{"formula": "AgZn2AlTe4", "sg": "I-42m", "xc": "HSE06+D3", "formation enthalpy [eV/atom]": -0.45}
{"formula": "Sr2Ca2NF5", "sg": "Immm", "xc": "r²SCAN+rVV10", "formation enthalpy [eV/atom]": -3.43}
{"formula": "Zr2VSi2", "sg": "P4/mbm", "xc": "SevenNet-0 (machine-learned potential)", "formation enthalpy [eV/atom]": -0.76}
{"formula": "CoPd6Zn", "sg": "P4/mmm", "xc": "r²SCAN", "formation enthalpy [eV/atom]": -0.16}